Computed values

| compound | symmetry | functional | electron DOS effective mass [m_e] | conduction band effective density of states Nc at 300 K [per cm³] | energy offset of the second conduction band from the first [eV] | hole effective mass [m_e] | hole density-of-states effective mass [m_e] | 300 K effective density of valence-band states NV [per cm³] |
|---|---|---|---|---|---|---|---|---|
| RuMo2Te4 | P-1 | r²SCAN+rVV10 | 1.2 | 3.2e+19 | 0.33 | 0.42 | 0.57 | 1.1e+19 |